Within r2SCAN, Y2ScIn2 [Immm] is found to have an electric field gradient Vzz at Y of 4.30 ×10²¹ V/m², an asymmetry parameter of the electric field gradient at Y of 0.44, an electric field gradient Vzz at Sc of 4.17 ×10²¹ V/m², an asymmetry parameter of the electric field gradient at Sc of 0.50, a size of the Sc NMR quadrupolar coupling CQ of 22.2 MHz and a highest Sc NQR frequency of 4.64 MHz.
orthorhombic Au3 Cu1 La1 [Cmcm] was studied in r2SCAN, where its electric field gradient Vzz at La equals 3.38 ×10²¹ V/m², its asymmetry parameter of the electric field gradient at La equals 0.34, its size of the La NMR quadrupolar coupling CQ equals 16.9 MHz, its highest La NQR frequency equals 3.57 MHz, its electric field gradient Vzz at Cu equals 1.42 ×10²¹ V/m² and its asymmetry parameter of the electric field gradient at Cu equals 0.00.
Within r2SCAN, orthorhombic B1 Mg2 Rh2 [Cmmm] is found to have an electric field gradient Vzz at Mg of -1.14 ×10²¹ V/m², an asymmetry parameter of the electric field gradient at Mg of 0.28, a size of the Mg NMR quadrupolar coupling CQ of 5.48 MHz, a highest Mg NQR frequency of 1.62 MHz, an electric field gradient Vzz at Rh of -6.57 ×10²¹ V/m² and an asymmetry parameter of the electric field gradient at Rh of 0.71.
rhombohedral As1 In2 Se1 [R-3m] was studied in r2SCAN, where its electric field gradient Vzz at In equals 2.28 ×10²¹ V/m², its asymmetry parameter of the electric field gradient at In equals 0.00, its size of the In NMR quadrupolar coupling CQ equals 42.6 MHz, its highest In NQR frequency equals 7.10 MHz, its electric field gradient Vzz at As equals 0.97 ×10²¹ V/m² and its asymmetry parameter of the electric field gradient at As equals 0.00.
Within r2SCAN, hexagonal Fe1 Se2 Zr6 [P-62m] is found to have an electric field gradient Vzz at Fe of -2.94 ×10²¹ V/m², an asymmetry parameter of the electric field gradient at Fe of 0.63, an electric field gradient Vzz at Se of -5.41 ×10²¹ V/m² and an asymmetry parameter of the electric field gradient at Se of 0.06.
Within r2SCAN, orthorhombic Ba1 Cs1 F6 Hg1 [Imma] is found to have an electric field gradient Vzz at Cs of 5.41 ×10²¹ V/m², an asymmetry parameter of the electric field gradient at Cs of 0.99, a size of the Cs NMR quadrupolar coupling CQ of 0.449 MHz, a highest Cs NQR frequency of 0.086 MHz, an electric field gradient Vzz at Ba of -13.4 ×10²¹ V/m² and an asymmetry parameter of the electric field gradient at Ba of 0.41.
rhombohedral Ca1 Pd6 Pt3 Sr2 [R-3m] was studied in r2SCAN, where its electric field gradient Vzz at Sr equals 1.13 ×10²¹ V/m², its asymmetry parameter of the electric field gradient at Sr equals 0.00, its size of the Sr NMR quadrupolar coupling CQ equals 8.33 MHz, its highest Sr NQR frequency equals 1.39 MHz, its electric field gradient Vzz at Ca equals 3.96 ×10²¹ V/m² and its asymmetry parameter of the electric field gradient at Ca equals 0.00.
Within r2SCAN, hexagonal Mg3 Pd1 Y3 Zn2 [P-62m] is found to have an electric field gradient Vzz at Y of -2.96 ×10²¹ V/m², an asymmetry parameter of the electric field gradient at Y of 0.81, an electric field gradient Vzz at Mg of 0.28 ×10²¹ V/m², an asymmetry parameter of the electric field gradient at Mg of 0.76, a size of the Mg NMR quadrupolar coupling CQ of 1.36 MHz and a highest Mg NQR frequency of 0.374 MHz.